DFT results

cesium hexachloroniobate(V) (CsNbCl₆) (space group No. 15) (wavelength: 330, thickness: 2000, diameter: 50, bias: 3, gap: HSE06, bands: semilocal) was studied in AMSET (on r²SCAN's bands), where its electron mobility in the photodiode equals 0.6 cm2/V·s and its photodiode hole mobility μ_h equals 0.3 cm2/V·s.

Ga₂CaSi₂As₂ (space group No. 164) was studied in AMSET (on HSE06's bands), where its electron mobility in the photodiode equals 251.6 cm2/V·s and its photodiode hole mobility μ_h equals 653.7 cm2/V·s.